## monoclinic Cu2Ga2Ni2Pt (No. 12)
r2SCAN results
electronic density of states at the Fermi level N(E_F): 0.46 per eV per atom

## triclinic Ca13Pt2 (No. 2)
r2SCAN results
electronic density of states at the Fermi level N(E_F): 0.87 per eV per atom

## cubic BaO12Pd3Rh4 (No. 204)
r2SCAN results
electronic density of states at the Fermi level N(E_F): 0.50 per eV per atom

## orthorhombic AlIr2Y2Zn (No. 72)
r2SCAN results
electronic density of states at the Fermi level N(E_F): 0.55 per eV per atom

## orthorhombic AlIn2Ir2NiTi3 (No. 38)
r2SCAN results
electronic density of states at the Fermi level N(E_F): 0.20 per eV per atom

## Gd2Be2GeSi (P-6m2)
r2SCAN results
electronic density of states at the Fermi level N(E_F): 0.40 per eV per atom

## tetragonal CaMgZn (No. 129)
r2SCAN results
electronic density of states at the Fermi level N(E_F): 0.56 per eV per atom

## rhombohedral Bi3La8SbTe4 (No. 166)
r2SCAN+rVV10 results
electronic density of states at the Fermi level N(E_F): 0.46 per eV per atom

## Y3Pd12Sn (P4/mmm)
r2SCAN results
electronic density of states at the Fermi level N(E_F): 0.29 per eV per atom

## tetragonal MgTi2 (No. 139)
r2SCAN results
electronic density of states at the Fermi level N(E_F): 0.48 per eV per atom

## tetragonal Au2SrY2 (No. 127)
r2SCAN results
electronic density of states at the Fermi level N(E_F): 0.93 per eV per atom

## orthorhombic In3IrNa (No. 65)
r2SCAN results
electronic density of states at the Fermi level N(E_F): 0.37 per eV per atom

## tetragonal GeIr2La5 (No. 140)
r2SCAN results
electronic density of states at the Fermi level N(E_F): 0.84 per eV per atom

## orthorhombic Co2GaMg2 (No. 71)
r2SCAN results
electronic density of states at the Fermi level N(E_F): 0.40 per eV per atom

## tetragonal BaGeIn2Pd (No. 107)
r2SCAN results
electronic density of states at the Fermi level N(E_F): 0.39 per eV per atom

## tetragonal Al4CaPd2 (No. 136)
r2SCAN results
electronic density of states at the Fermi level N(E_F): 0.44 per eV per atom